DFT results

crystal, symmetry, case, method, remark, result
VSn2S2Se4, "C2/m, #12", with the lattice vectors of TaSn2S2Se4, PBEsol+DMFT, -, largest lasting moment of a d shell in the paramagnet 1.265 μB; largest instantaneous moment of a d shell 2.054 μB; mass enhancement of the quasiparticles 2.092
indium manganese gallium fluoride InMnGaF6, "P312, #149", -1.5% (0001) biaxial strain, PBEsol0, -, "largest spin moment on one atom 4.434 μB; energy relative to the unstrained cell 2.245 meV/atom; mean in-plane stress, positive in tension -1.454 GPa"
Hf-Ni-Cu compound HfNiCu, "I4mm, #107", -, DFT-r2SCAN, -, unscreened plasma energy of free electrons 4.40 eV; least unscreened plasma energy over polarisations 3.82 eV; lowest plasmon 13.43 eV; interband onset 0.42 eV; sunlight absorbed by an opaque piece 53 %; daylight through a 10 nm film 23 %
Ti2V2C3, R3m, at 6 GPa, WC, -, theoretical band gap 0.00 eV
cesium lanthanum cadmium telluride CsLaCdTe3, "Cmcm, #63", +0.75% uniaxial strain parallel to [100], DFT-PBEsol, -, theoretical smallest direct gap 1.668 eV
TiTa3Si2, Fmm2, "+1.5% biaxial strain in the (001) plane, other dimensions held", DFT-r2SCAN, without LO-TO splitting, highest zone-center phonon frequency 411 cm-1
copper tin chloride Cu2Sn2Cl7, "C2/m, #12", -, r²SCAN+rVV10, -, electron density of states mass 8.0 m_e; effective density of conduction states at 300 K 5.7e+20 per cm³; distance to the next conduction band of its spin 2.39 eV; hole mass 2.7 m_e; hole density of states mass 2.7 m_e; effective density of valence states at 300 K 1.1e+20 per cm³
thallium uranium ruthenium oxide Tl2URu3O12, "P1, #1", -, DFT-r2SCAN, -, nearest neighbours (Ru–O) 1.85 Å; nearest neighbours (U–O) 2.03 Å; nearest neighbours (Tl–O) 2.48 Å
La4Zn3, R-3, -, r²SCAN+SOC, -, volume 27.4 Å³/atom
Nb2CSe, "P63/mmc, #194", -, DFT-r2SCAN, -, bulk modulus 164 GPa
CaGeO3, "C2/c, #15", -, r²SCAN shifted to the HSE06 gap, -, onset of direct absorption at 1 per μm 5.19 eV; theoretical onset above band gap 0.24 eV; onset of direct absorption at 10 per μm 6.20 eV; direct absorption at 589 nm 0.00 per μm; efficiency of an ideal solar cell 0.5 μm thick by direct absorption 0.0 %
magnesium chromium nitride Mg2CrN3, "Cmc21, #36", -, DFT-r2SCAN, -, vibrational free energy (50 K) 79 meV/atom; vibrational free energy (100 K) 78 meV/atom; vibrational free energy (200 K) 72 meV/atom; vibrational free energy (298 K) 60 meV/atom; vibrational free energy (600 K) -11 meV/atom; vibrational free energy (1000 K) -159 meV/atom
"a-ZnO–Ga2O3–In2O3 (88.3 mol% ZnO, 7.3 mol% Ga2O3, 4.5 mol% In2O3)", -, -, r²SCAN+rVV10, a learned potential made the glass, Cahill-Pohl minimum thermal conductivity at 300 K 0.92 W/(m K); Cahill-Pohl minimum thermal conductivity at high temperature 1.0 W/(m K); longitudinal speed of sound 5.08 km/s; transverse speed of sound 2.44 km/s
InGeF7, "P21, #4", -, DFT-r2SCAN, -, largest Pockels coefficient 0.43 pm/V; largest n3r 1.51 pm/V; largest n3r over the permittivity along the field 0.18 pm/V
magnesium vanadium oxide MgV4O10, "Amm2, #38", at 300 kelvin, r²SCAN+U, -, median speed (heat carriers along the best direction) 2.5 km/s; median lifetime (heat carriers along the best direction) 1.4 ps
Zn6S5Te, "P3m1, #156", -, LC-ωPBE, -, theoretical band gap 5.92 eV
Al2GeO5, "Cmcm, #63", -, DFT-r2SCAN, without LO-TO splitting, highest zone-center phonon frequency 922 cm-1
C10H22MgN4O16P4, "P-1, #2", -, r²SCAN+rVV10 shifted to the HSE06 gap, -, refractive index at 589 nm (at 36° from a) 1.56; refractive index at 589 nm (at 32° from c) 1.68; refractive index at 589 nm (at 44° from b) 1.70
La4MnSn8, Pmm2, -, DFT-r2SCAN, -, formation energy -0.67 eV/atom
Zr4AlC2S, "P-6m2, #187", -, DFT-r2SCAN, -, theoretical band gap 0.00 eV
strontium zinc oxide SrZn2O3, "Imm2, #44", -, DFT-r2SCAN, -, net magnetic moment 0.00 μB/atom
Eu2SiO4(CO3), "P-1, #2", -, DFT-r2SCAN, -, energy above hull 0.0 meV/atom; cohesive energy 6.10 eV/atom; density 5.76 g/cm³
CdBeS2, Pna21, -, DFT-r2SCAN, -, formation energy -0.98 eV/atom
copper titanium fluoride Cu2TiF8, "C2/m, #12", -, r²SCAN shifted to the HSE06 gap, -, refractive index at 589 nm (along c) 1.63; refractive index at 589 nm (at 3° from b) 1.65; refractive index at 589 nm (nearly perpendicular to the bc plane) 1.65